Calculated properties

r2SCAN+U gives trigonal U$_{2}$CaRa$_{3}$O$_{9}$ (space group No. 164) an in-plane (ab) electron effective mass of 3.9 m_0 and a c-axis electron effective mass of 26 m_0.
r2SCAN meta-GGA gives tetragonal Pd$_{4}$Ti$_{2}$HfSb$_{4}$ (space group No. 121) an in-plane (ab) electron effective mass of 2.6 m_0 and a c-axis electron effective mass of 0.86 m_0.